NaAcPo2 in R-3m by r2SCAN shifted to the HSE06 gap with spin–orbit coupling => calculated offset of the absorption onset above the band gap 0.44 eV, threshold energy for direct absorption of 10 per micrometer 1.95 eV, α<sub>dir</sub>(589 nm) 20 per μm, limiting efficiency of a 0.5-micrometre-thick solar cell based on the direct absorption spectrum 20.1 %